crystal; space group; theory; result
triclinic KP3; P1; HSE06; "volume of the unit cell 718.6 Å³; number of atoms in the cell 24"
tetragonal Mo2CuLaO6; P4/mmm; PBE; "volume of the unit cell 124.2 Å³; number of formula units Z 1"
Pd16B3; C2/c; r²SCAN; "volume of the unit cell (76 atoms) 1056 Å³; volume per atom 13.90 Å³"
Sc2AlGaO6; R3; MACE-MPA-0 (machine-learned potential); "volume of the unit cell (hexagonal axes) 319.6 Å³; number of formula units Z 3"
MgRuGa; Cmcm; PET-OMat-S (machine-learned potential); "volume of the unit cell 194.7 Å³; number of formula units Z 4"
tetragonal PdIr4; I4/m; PBEsol; "volume of the unit cell (10 atoms) 141.1 Å³; volume per atom 14.11 Å³"
CaSnO3; R-3; HSEsol; "volume of the unit cell (hexagonal axes) 390.6 Å³; number of atoms in the cell 30"
orthorhombic ZrGeTe4; Cmc2_1; PBE; "volume of the unit cell 772.8 Å³; number of atoms in the cell 24"
CdPTe3; R-3; rev-vdW-DF2; volume of the unit cell (hexagonal axes, 30 atoms) 902.1 Å³
RuCoNi; P21/m; PBEsol; volume of the unit cell (6 atoms) 68.54 Å³
orthorhombic WBa3O5Br2; Cmcm; r²SCAN; "volume of the unit cell 974.6 Å³; number of atoms in the cell 44"
orthorhombic ZrGdO4; Pbam; r²SCAN+rVV10; volume of the unit cell (24 atoms) 279.8 Å³
orthorhombic tantala; Cmmm; PET-MAD-S 1.6 (machine-learned potential); "volume of the unit cell (14 atoms) 193.0 Å³; volume per atom 13.79 Å³"
rhombohedral CrAgSeTe; R3m; LDA; "volume of the unit cell (hexagonal axes) 257.3 Å³; number of atoms in the cell 12; volume per atom 21.44 Å³"
Fe2VAl; Fm-3m; r²SCAN; "volume of the unit cell (16 atoms) 181.1 Å³; volume per atom 11.32 Å³"
monoclinic Al4PdNi7; Pm; HISS; "volume of the unit cell 138.0 Å³; number of atoms in the cell 12"